[r2SCAN with HSE06 band edges] FePS (#14), sulfur-site selenium, growth conditions giving the lowest defect formation energy (remark: further charges may be stable): formation energy (charge 0, Fermi level at VBM) = 0.51 eV
[PET-MAD-S 1.6 (machine-learned potential)] AlGa5N4Sb2 (#156): volume = 16.4 Å3/atom